First-principles data

r²SCAN+rVV10 with HSE06 band edges predicts that Sr incorporated on the Ag sublattice in AgAlSiSe₄ [I4̄] (growth conditions most conducive to defect formation) has a formation energy (E_F = E_g/2) of 2.07 eV.

DFT (r2SCAN) predicts that Li₃USn₂Se₆ (lithium uranium tin selenide) [C2/m] has a nearest-neighbour bond length d(U–Se) of 2.76 Å, a nearest-neighbour bond length d(Li–Se) of 2.78 Å and a nearest-neighbour bond length d(Sn–Se) of 2.97 Å.

DFT (r2SCAN) predicts that the V-Ni-Pd compound V₆NiPd [Pm3̄] has a net spin moment of 0.00 μ_B/atom.

DFT (r2SCAN) predicts that Sc4Co2RuGa [R-3m] has an unscreened plasma frequency of 1.98 eV, an RMS Fermi velocity of 2.59 ×10⁵ m/s, a resistivity–mean free path product (ρλ) of 35.1 ×10⁻¹⁶ Ω m², a smallest intraband plasma frequency of 1.65 eV, a ħω_p (max) of 2.12 eV and a best-axis ρλ of 30.9 ×10⁻¹⁶ Ω m².

TASK predicts that Ta₄Te₇S [Pm] (+4.5% equibiaxial strain in (001), other strain components zero) has an electronic density of states near the Fermi level (within about 0.4 eV) of 0.480 states/eV per atom.

DFT (r2SCAN) gives MgBeMo₂N₄ (magnesium beryllium molybdenum nitride) [R3m] a modulus of elasticity in shear of 165 GPa and a Young's modulus of 410 GPa.

DFT (r2SCAN) predicts that the Ta-Fe-Ga compound TaFeGa₅ [P4/mmm] has an optical reflectivity at a wavelength of 589 nm of 50.36 %, a 589 nm refractive index of 3.411, an optical constant k at λ = 589 nm of 2.834, a 193 nm refractive index of 1.580 and an optical constant k at λ = 193 nm of 3.224.

DFT (r2SCAN) predicts that KGeNbO₅ [Pna2₁] has a net spin moment of 0.00 μ_B/atom.